Q: What does rSCAN give for rock-salt indium mononitride [Fm-3m, No. 225]?
A: The unit cell volume is 100.3 Å³, the number of atoms in the cell is 8 and the volume per atom is 12.54 Å³.

Q: What does r2SCAN meta-GGA give for FeMn2Rh3Zr6 [Cmmm, No. 65]?
A: The unit-cell volume is 402.1 Å³ and the number of atoms in the cell is 24.

Q: What does r2SCAN meta-GGA give for CdPt [Pmma, No. 51]?
A: The unit cell volume (Z = 2) is 68.40 Å³.

Q: What does DFT (PBEsol) give for pyrite-type palladium diselenide?
A: The unit-cell volume is 232.7 Å³, the number of formula units Z is 4 and the volume per atom is 19.39 Å³.

Task: estimate the r2SCAN+rVV10 result for C38H16Cl8O4S4 [P-1].
Answer: unit cell volume 875.7 Å³ and number of atoms in the cell 70

Q: What does r2SCAN meta-GGA give for Ga4In5Mg [P4/mmm, No. 123]?
A: The volume of the conventional unit cell is 225.0 Å³ and the number of formula units Z is 1.

Task: estimate the HSE06 hybrid DFT result for Cr3Ru [Immm].
Answer: unit cell volume (Z = 2) 94.26 Å³

Q: What does SOGGA give for Pb4Zn2Se3Te3 [Cm]?
A: The unit cell volume is 688.1 Å³ and the number of formula units Z is 2.